{"formula": "θ-Al2O3", "sg": "C2/m", "xc": "SevenNet-l3i5+D3(BJ) (machine-learned potential)", "cell volume V [Å³]": 189.2, "number of formula units Z": 4}